Computed values

According to DFT-r2SCAN, zinc-blende titanium mononitride has a unit cell volume (Z = 4) of 96.32 Å³.